Computed values

Formula; Space group; Case; Functional; Result
Mn4(SeO3)3(TeO3); Pm, #6; -; r2SCAN+U; "ρ 5.10 g/cc; ΔE vs. competing phases 25 meV/atom"
Ni0.375Zn0.625TiO3; R-3; random alloy; r2SCAN+U; "ρ 5.14 g/cc; volume in excess of the Vegard's law prediction 0.0 %"